ScFeSi in #139 was studied in r2SCAN, where its real part of the relative permittivity at 633 nm equals -0.80 and its imaginary part of the dielectric function at 633 nm equals 16.

Within r2SCAN, Sc5MgPt6 in #71 is found to have a real part of the relative permittivity at 633 nm of -8.1 and an imaginary part of the dielectric function at 633 nm of 6.4.

Within r2SCAN, Y2RhSi3 in #69 is found to have a real part of the relative permittivity at 633 nm of 4.0 and an imaginary part of the dielectric function at 633 nm of 18.

Zr2AlC in #166 was studied in r2SCAN, where its real part of the relative permittivity at 633 nm equals 4.0 and its imaginary part of the dielectric function at 633 nm equals 19.